Q: What does r2SCAN+rVV10 give for the SiO$_2$(100) [I$\bar{4}$2d]/InGaP$_2$(100) [P$\bar{4}$m2] [zincblende (110)] interface?
A: The shortest interfacial contact distance is 1.83 Å.

Q: What does r2SCAN+rVV10 give for the La$_4$SiAs$_2$ (110) surface [#122] (Si-terminated, with LaAs beneath and, on the other side, LaAs-terminated, with 2 La beneath)?
A: The average surface energy is 1.17 J m-2 and the average of the principal surface stresses (mean of both faces, tension positive) is 0.1 N/m.